1. FeNpTiO6 (P4_2nm): r²SCAN+U formation energy -2.83 eV per atom
2. ilmenite-type MgTiO3: HSE06 hybrid DFT formation energy -3.10 eV per atom [observed: formation enthalpy = -1573 kJ/mol (geikielite, rhombohedral, 298 K)]
3. HgCd3Se2Te2 (Cmm2): DFT-LDA formation energy -0.35 eV per atom
4. CoV3S6 (P6_322): r2SCAN meta-GGA formation energy -1.01 eV per atom
5. Sr3RuSb3 (P3m1): r2SCAN meta-GGA formation energy -0.92 eV per atom
6. Zr2Sn (P4/nmm): r²SCAN+rVV10 formation energy -0.56 eV per atom
7. Sr3Ga3NbSi2O14 (P321): r2SCAN meta-GGA formation energy -2.89 eV per atom
8. Lu4CS2 (Cmmm): r²SCAN+SOC formation energy -1.48 eV per atom